Simulation summary

Task: estimate the HSE06 result for F incorporated on the S sublattice (FS) in monoclinic Cu2CdSiSe3S (Cm).
Answer: (+/0) CTL above the VBM 1.66 eV and (+/0) CTL below the CBM 0.02 eV

Q: What does r²SCAN give for a Li–C defect pair (Li_i–C_O) in monoclinic HfO2 (P21/c) (remark: at or just beyond a band edge in HSE06)?
A: The (-/3-) CTL above the VBM is 5.02 eV.

Q: What does r2SCAN with HSE06 band edges give for C incorporated on the As sublattice (CAs) in monoclinic Ca3Al2As4 (C2/c) (8f (0.15, 0.09, 0.94))?
A: The (0/-) CTL above the VBM is 0.01 eV and the (0/-) CTL below the CBM is 1.72 eV.

Q: What does HSE06 give for Fe incorporated on the Mg sublattice (FeMg) in tetragonal AgMg2InTe4 (I-42m)?
A: The (+/0) CTL above the VBM is 0.03 eV and the (+/0) CTL below the CBM is 2.02 eV.